DFT results

formula, symmetry, functional, spectral position of the lowest-energy bright exciton [eV]
C₄Cl₃CoO₄Sn, R3, HSE06+BSE, 3.373